First-principles data

Q: What does DFT (r2SCAN) give for LaNiPdAl5 in Imm2?
A: The distance to the convex hull is 4 meV/atom, the crystal binding energy relative to isolated atoms is 4.52 eV atom⁻¹, the density of states at the Fermi level is 0.30 per eV per atom, the unrenormalised electronic heat capacity coefficient is 5.76 mJ/(mol K²) and the density is 5.11 g cm⁻³.

Task: estimate the DFT (r2SCAN) result for Ba2ZrRuO6 in Fm-3m.
Answer: distance to the convex hull 0.0 meV/atom, crystal binding energy relative to isolated atoms 6.14 eV atom⁻¹, density of states at the Fermi level 0.25 per eV per atom, unrenormalised electronic heat capacity coefficient 6.0 mJ/(mol K²) and density 6.79 g cm⁻³

Task: estimate the r2SCAN+rVV10, harmonic result for HgAsF4 in P-1.
Answer: upper edge divided by lower edge of the lowest-frequency gap in the r2SCAN phonon spectrum (set to 1 without a gap) 1.07, r2SCAN zero-point vibrational energy 44.4 meV/atom and phonon entropy at 298 K calculated with r2SCAN 195.6 J/(mol K)

Task: estimate the DFT (r2SCAN) result for La2Ni3P in Fmmm.
Answer: distance to the convex hull 76 meV/atom, crystal binding energy relative to isolated atoms 4.91 eV atom⁻¹, density of states at the Fermi level 0.59 per eV per atom, unrenormalised electronic heat capacity coefficient 8.28 mJ/(mol K²) and density 7.00 g cm⁻³